First-principles data

| formula | space group | case | functional | remark | result |
|---|---|---|---|---|---|
| trigonal Mo₇Bi₈Se₁₄S₁₂ | P3 | - | r2SCAN+rVV10, harmonic, at constant volume | - | harmonic heat capacity CV at 298 K (r2SCAN) 931 J/(mol K) |
| tetragonal Co-Ni-Al compound CoNi₂Al | P4/mmm | at the lattice parameters of CoNi₂Ga | PBEsol+DMFT | - | electronic specific heat coefficient Cel/T 32.912 mJ/(mol K²) |
| MgRhAuZn | Pmmm | - | DFT (r2SCAN) | - | energy above the convex hull 12 meV/atom; E_coh 3.52 eV per atom; density of states at the Fermi level 0.23 per eV per atom; bare electronic specific heat coefficient γ 2.20 mJ/(mol K²); ρ 10.81 g/cc; E_form (SOC) -0.521 eV per atom |
| tetragonal La-Cd-Sn compound La₈CdSn₅ | I4̄ | temperature: 1880, phases: both | r2SCAN+rVV10 | - | ΔH_fus at 1880 K (AIMD) 242 kJ/mol; crystal-to-liquid volume change at 1880 K from ab initio molecular dynamics 0.70 %; density in the molten state at 1880 K (DFT-MD) 5.97 g/cc; AIMD mean self-diffusion coefficient of the liquid at 1880 K 2.9 10⁻⁵ cm²/s; AIMD DOS at EF of the melt at 1880 K 0.96 per eV and atom; volume of the crystal at 1880 K from ab initio molecular dynamics 35.83 Å3/atom |
| orthorhombic BaIr₅Si₃ (barium iridium silicide) | Cmcm | - | DFT (r2SCAN) | - | energy above the convex hull 87 meV/atom; E_coh 6.37 eV per atom; density of states at the Fermi level 0.59 per eV per atom; bare electronic specific heat coefficient γ 12.51 mJ/(mol K²); ρ 12.78 g/cc; E_form (SOC) -0.622 eV per atom |
| tetragonal NbSbTe | P4/nmm | - | PBEsol+DMFT | - | electronic specific heat coefficient Cel/T 9.375 mJ/(mol K²) |
| amorphous Al₂O₃-HfO₂ (molar ratio 44.9:55.1) | - | - | r2SCAN+rVV10 | a learned potential made the glass | vibrational entropy at 300 K 1.91 k_B per atom; phonon zero-point energy 81.5 meV/atom |
| monoclinic Au₂PuCl₆ (gold plutonium chloride) | C2/c | - | r2SCAN+rVV10 | - | energy above the convex hull 77 meV/atom; E_coh 3.39 eV per atom; density of states at the Fermi level 0.47 per eV per atom; bare electronic specific heat coefficient γ 9.90 mJ/(mol K²); ρ 5.79 g/cc; E_form (SOC) -1.256 eV per atom |
| hexagonal molybdenum monophosphide (MoP) | P6₃/mmc | - | PET-OMAD-S (machine-learned potential) | - | wavenumber of the lowest-lying optical phonon at the Brillouin zone centre (negative if imaginary) 153.6 cm-1; mean linear thermal expansivity at 300 K 9.469 ppm/°C; linear thermal expansivity normal to the c-axis at 300 K 16.35 ppm/°C; linear expansion coefficient α∥c at 300 K -4.290 ppm/°C; mean Gruneisen parameter ⟨γ⟩ (300 K) 2.317; molar heat capacity at constant pressure and 300 K 44.22 J/(mol K) |
| orthorhombic VHf₂C₂N | Imm2 | at the lattice parameters of Hf₂NbC₂N | PBEsol+DMFT | - | electronic specific heat coefficient Cel/T 9.168 mJ/(mol K²) |
| tetragonal Pt-Ni compound PtNi₈ | I4/mmm | (100) surface plane, slab thickness = 7.5 Å | PBEsol+DMFT | - | electronic specific heat coefficient Cel/T 229.05 mJ/(mol K²) |
| orthorhombic BaGd₂NiO₅ (barium gadolinium nickel oxide) | Immm | - | r2SCAN+U | - | heat capacity at 50 K and constant volume 44.1 J/(mol K); heat capacity at 100 K and constant volume 99.0 J/(mol K); heat capacity at 200 K and constant volume 162.9 J/(mol K); heat capacity at 298 K and constant volume 189.9 J/(mol K); heat capacity at 600 K and constant volume 214.2 J/(mol K); heat capacity at 1000 K and constant volume 220.5 J/(mol K) |
| cubic Ni-Pt-Cu-Zn compound NiPtCuZn | F4̄3m | - | DFT (r2SCAN) | - | energy above the convex hull 61 meV/atom; E_coh 4.19 eV per atom; density of states at the Fermi level 0.20 per eV per atom; bare electronic specific heat coefficient γ 1.88 mJ/(mol K²); ρ 12.62 g/cc; E_form (SOC) -0.251 eV per atom |
| Pt₂Sn₃ | - | - | DFT (r2SCAN) | - | relative volume change upon formation from the pure elements -4.70 %; heat of formation (ΔH_form) -283.5 kJ/mol; signed distance to the convex hull of competing phases (negative if stable) -3.10 kJ/mol; tensile modulus 96.5 GPa; B 119 GPa; modulus of rigidity 35 GPa |
| trigonal ZnCoIrO₆ (zinc cobalt iridium oxide) | P3̄1c | - | r2SCAN+U | - | energy above the convex hull 133 meV/atom; density of states at the Fermi level 0.40 per eV per atom; bare electronic specific heat coefficient γ 8.46 mJ/(mol K²); ρ 7.50 g/cc; E_form (SOC) -0.997 eV per atom |
| trigonal SnGaAsO₆ | P3̄1c | - | DFT (r2SCAN) | - | vibrational entropy S_vib at T = 50 K 4.5 J/(mol K); vibrational entropy S_vib at T = 100 K 24.3 J/(mol K); vibrational entropy S_vib at T = 200 K 79.2 J/(mol K); vibrational entropy S_vib at T = 298 K 134.1 J/(mol K); vibrational entropy S_vib at T = 600 K 262.8 J/(mol K); vibrational entropy S_vib at T = 1000 K 369.9 J/(mol K) |
| monoclinic Ni₃CoV₄Te₈ (nickel cobalt vanadium telluride) | Pm | double counting: fixed, bands: pbesol, kelvin: 600 | PBEsol+DMFT at 600 K with a fixed double counting | - | magnetic-ion character at the poorer band edge in DMFT, set to 0 if gapless or if a wide band determines the gap 0.00 %; electronic heat capacity coefficient by DMFT 58 mJ/(mol K²) |
| orthorhombic Cd₄OS₃ | Pmn2₁ | - | DFT (r2SCAN) | - | vibrational entropy S_vib at T = 50 K 48.0 J/(mol K); vibrational entropy S_vib at T = 100 K 109.6 J/(mol K); vibrational entropy S_vib at T = 200 K 208.0 J/(mol K); vibrational entropy S_vib at T = 298 K 276.8 J/(mol K); vibrational entropy S_vib at T = 600 K 409.6 J/(mol K); vibrational entropy S_vib at T = 1000 K 509.6 J/(mol K) |
| cubic Ba-Ca-Mg-Ga compound BaCaMgGa | F4̄3m | - | DFT (r2SCAN) | - | energy above the convex hull 116 meV/atom; E_coh 2.37 eV per atom; density of states at the Fermi level 0.78 per eV per atom; bare electronic specific heat coefficient γ 7.36 mJ/(mol K²); ρ 3.51 g/cc |
| TiMo3 | Immm | - | PBEsol+DMFT | - | electronic specific heat coefficient Cel/T 8.512 mJ/(mol K²) |
| tetragonal Ca-Co-Sn compound Ca₇Co₄Sn₁₃ | P4/m | - | DFT (r2SCAN) | - | energy above the convex hull 68 meV/atom; E_coh 3.57 eV per atom; density of states at the Fermi level 0.47 per eV per atom; bare electronic specific heat coefficient γ 26.4 mJ/(mol K²); ρ 5.97 g/cc; E_form (SOC) -0.407 eV per atom |
| rhombohedral Cr₃S₄ (chromium sulfide) | R3̄ | 2 GPa | PBEsol+DMFT | - | electronic specific heat coefficient Cel/T 14.385 mJ/(mol K²) |
| monoclinic Ag₅TeO₄ | C2/m | - | DFT (r2SCAN) | - | energy above the convex hull 83 meV/atom; E_coh 3.20 eV per atom; density of states at the Fermi level 0.10 per eV per atom; bare electronic specific heat coefficient γ 2.2 mJ/(mol K²); ρ 8.25 g/cc; E_form (SOC) -0.397 eV per atom |
| tetragonal Ba-Au-Zn-Ga compound BaAuZnGa₂ | I4̄m2 | - | DFT (r2SCAN) | - | energy above the convex hull 63 meV/atom; E_coh 3.01 eV per atom; density of states at the Fermi level 0.56 per eV per atom; bare electronic specific heat coefficient γ 6.60 mJ/(mol K²); ρ 7.96 g/cc; E_form (SOC) -0.492 eV per atom |